Calculated properties

Within r2SCAN+rVV10 with HSE06 band edges, Fm-3m Pt(110) on Fd-3m Ag2MoO4(110) (remark: this method failed a lab check: a barrier's change between two metals on one substrate) is found to have a Schottky barrier to the conduction band of 1.97 eV and a Schottky barrier to the valence band of 1.53 eV. the SiC(10−10) (4H type)/Mg(0001) interface was studied in r2SCAN+rVV10 with HSE06 band edges, where its Schottky barrier to the conduction band equals 1.54 eV. In experiments on Mg on SiC (6H), the Schottky barrier for electrons is 0.3 eV ((0001) face, n-type, Si-face, as-deposited contact). the Sb/GaAs(001) metal-semiconductor junction was studied in r2SCAN with HSE06 band edges (remark: this method failed a lab check: a barrier's change between two contacts on one III–V crystal; this method failed a lab check: a barrier's change between two nitrides or other such compounds on Si or Ge), where its Schottky barrier to the conduction band equals 0.729 eV and its Schottky barrier to the valence band equals 0.497 eV. Experimentally, Sb on GaAs has a Schottky barrier for electrons of 0.86 eV (300 K, n-type) and a Schottky barrier for holes of 0.47 eV (p-type, 1.2 ML Ga interlayer). Within r2SCAN with HSE06 band edges, CaMg2 on CdS(0001) (remark: this method failed its lab check) is found to have a Schottky barrier to the conduction band of -0.76 eV and a Schottky barrier to the valence band of 2.93 eV. AlN(10-10) covered by YH<sub>2</sub>(111) was studied in r2SCAN+rVV10 with HSE06 band edges (remark: this method failed a lab check: a barrier's change between two metals on one substrate), where its Schottky barrier to the conduction band equals 1.77 eV and its Schottky barrier to the valence band equals 3.88 eV. the Ga<sub>2</sub>O<sub>3</sub>(01−12) (corundum type)/Pt(111) interface was studied in r2SCAN+rVV10 with HSE06 band edges, where its Schottky barrier to the conduction band equals 1.77 eV. Experimentally, Pt on Ga2O3 (β) has a Schottky barrier for electrons of 1.58 eV (single crystal, (010) face, 300 K, internal photoemission). monoclinic ZrO<sub>2</sub>(110) covered by WC(10-10) was studied in r2SCAN+rVV10 with HSE06 band edges (remark: this method failed a lab check: a barrier's change between two metals on one substrate), where its Schottky barrier to the conduction band equals 2.10 eV and its Schottky barrier to the valence band equals 3.10 eV. Within r2SCAN with HSE06 band edges, the Lu<sub>3</sub>Si<sub>5</sub>/c-BN(001) metal-semiconductor junction (remark: this method failed its lab check) is found to have a Schottky barrier to the conduction band of 3.37 eV and a Schottky barrier to the valence band of 2.41 eV. Fm-3m Cu(110) on P42/ncm AuI(001), fit 2 was studied in r2SCAN+rVV10 with HSE06 band edges (remark: this method failed a lab check: a barrier's change between two metals on one substrate), where its Schottky barrier to the conduction band equals 1.13 eV and its Schottky barrier to the valence band equals 0.969 eV. the C(111) (diamond type)/Ca(111) interface was studied in r2SCAN+rVV10 with HSE06 band edges, where its Schottky barrier to the conduction band equals 3.59 eV. Within r2SCAN+rVV10 with HSE06 band edges, the rock salt-structured KCl(110)/Ir(001) interface is found to have a Schottky barrier to the conduction band of 3.00 eV. Within r2SCAN with hybrid band edges, the Si<sub>0.7</sub>Nb<sub>0.3</sub>O<sub>2.15</sub>/1L MoS<sub>2</sub> interface (remark: a learned potential made the glass; this method failed its lab check) is found to have an electron barrier height of 1.332 eV and a hole barrier height of 4.138 eV. the Sc<sub>5</sub>Si<sub>3</sub>/Si(111) metal-semiconductor junction, with N segregated at the interface was studied in r2SCAN with HSE06 band edges (remark: this method failed its lab check), where its Schottky barrier to the conduction band equals 0.31 eV and its Schottky barrier to the valence band equals 0.80 eV. Within r2SCAN+rVV10 with HSE06 band edges, Mg<sub>2</sub>V<sub>2</sub>O<sub>7</sub>(001) covered by HfB<sub>2</sub>(0001) (remark: this method failed a lab check: a barrier's change between two metals on one substrate) is found to have a Schottky barrier to the conduction band of 0.34 eV and a Schottky barrier to the valence band of 3.88 eV. Within r2SCAN with HSE06 band edges, the CoIn<sub>2</sub>/InAs(001) metal-semiconductor junction (remark: this method failed its lab check) is found to have a Schottky barrier to the conduction band of -0.33 eV and a Schottky barrier to the valence band of 0.58 eV. the Ir<sub>2</sub>Si/Si(111) metal-semiconductor junction, with Be segregated at the interface was studied in r2SCAN with HSE06 band edges (remark: this method failed its lab check), where its Schottky barrier to the conduction band equals 0.84 eV and its Schottky barrier to the valence band equals 0.28 eV.